C14H8AuFeN7 in C2/m, No. 12 by r²SCAN+rVV10 => m_e* 7.60 m₀